Computed values

[r2SCAN+rVV10, from the Fermi surface] orthorhombic HfBeBi (Cmcm, No. 63): mean plasma frequency = 4.14 eV
[r2SCAN+rVV10, from the Fermi surface] monoclinic NaBi3S4 (C2/m, No. 12): mean plasma frequency = 4.07 eV
[r2SCAN, from the Fermi surface] W2MnB2 (P4/mbm): mean plasma frequency = 4.08 eV
[r2SCAN, from the Fermi surface] rhombohedral Ag3Au3In (R3, No. 146): mean plasma frequency = 7.60 eV